{"formula": "c-indium sesquioxide", "case": "Sr at the In position (SrIn) (site 2 of 2), 1 in 16", "xc": "r2SCAN", "substitutional energy [eV]": 0.23}